Calculated properties

NaAg5Br6 in C2/m by r2SCAN+rVV10 => convex hull distance ΔE_hull 6 meV/atom, energy of cohesion 2.81 eV atom⁻¹, crystallographic density Dx 6.04 g/cm³
KRb2CsI4 in #10 by r2SCAN+rVV10 => convex hull distance ΔE_hull 21 meV/atom, energy of cohesion 2.86 eV atom⁻¹, crystallographic density Dx 3.58 g/cm³, formation energy with SOC -1.695 eV atom⁻¹
VFeCsF6 in #74 by r2SCAN+U => convex hull distance ΔE_hull 0.0 meV/atom, crystallographic density Dx 4.05 g/cm³
Co3La4O9 in #62 by r2SCAN+U => convex hull distance ΔE_hull 20 meV/atom, crystallographic density Dx 6.57 g/cm³
LaRbS2 in #166 by r2SCAN+rVV10 => convex hull distance ΔE_hull 0.0 meV/atom, energy of cohesion 4.99 eV atom⁻¹, crystallographic density Dx 3.95 g/cm³
C14H11LiO4 in P-1 by r2SCAN+rVV10 => convex hull distance ΔE_hull 153 meV/atom, energy of cohesion 5.27 eV atom⁻¹, crystallographic density Dx 1.45 g/cm³
EuSbO2Br in #63 by DFT (r2SCAN) => convex hull distance ΔE_hull 0.0 meV/atom, energy of cohesion 4.51 eV atom⁻¹, crystallographic density Dx 6.51 g/cm³, formation energy with SOC -2.147 eV atom⁻¹
BiKCl4 in #15 by r2SCAN+rVV10 => convex hull distance ΔE_hull 54 meV/atom, energy of cohesion 3.03 eV atom⁻¹, crystallographic density Dx 3.24 g/cm³, formation energy with SOC -1.507 eV atom⁻¹
Li4Cr3C6O18 in #2 by r2SCAN+U => convex hull distance ΔE_hull 65 meV/atom, crystallographic density Dx 2.97 g/cm³
SnSrGe2S6 in #15 by r2SCAN+rVV10 => convex hull distance ΔE_hull 94 meV/atom, energy of cohesion 3.98 eV atom⁻¹, crystallographic density Dx 3.60 g/cm³, formation energy with SOC -0.773 eV atom⁻¹
C16H24Cl6N2Pt in #2 by r2SCAN+rVV10 => convex hull distance ΔE_hull 91 meV/atom, energy of cohesion 4.42 eV atom⁻¹, crystallographic density Dx 2.05 g/cm³, formation energy with SOC -0.277 eV atom⁻¹
RbCsGeTe2Se in #12 by r2SCAN+rVV10 => convex hull distance ΔE_hull 19 meV/atom, energy of cohesion 3.09 eV atom⁻¹, crystallographic density Dx 4.29 g/cm³, formation energy with SOC -0.862 eV atom⁻¹
germanium difluoride (GeF2) in #15 by r2SCAN+rVV10 => convex hull distance ΔE_hull 39 meV/atom, energy of cohesion 4.13 eV atom⁻¹, crystallographic density Dx 4.00 g/cm³ [expt.: GeF2 (P212121): cohesive energy 4.19 eV per atom (heats of formation); GeF2 (orthorhombic, P212121): density 3.64 g/cm³ (298 K)]
LuGd7O12 in #24 by DFT (r2SCAN) => convex hull distance ΔE_hull 4 meV/atom, energy of cohesion 7.06 eV atom⁻¹, crystallographic density Dx 7.86 g/cm³
Cs4Cl3F in Cmmm by r2SCAN+rVV10 => convex hull distance ΔE_hull 66 meV/atom, energy of cohesion 3.41 eV atom⁻¹, crystallographic density Dx 3.64 g/cm³
CrHgPb2O6 in #2 by r2SCAN+rVV10 => convex hull distance ΔE_hull 0.0 meV/atom, energy of cohesion 4.23 eV atom⁻¹, crystallographic density Dx 7.75 g/cm³, formation energy with SOC -1.395 eV atom⁻¹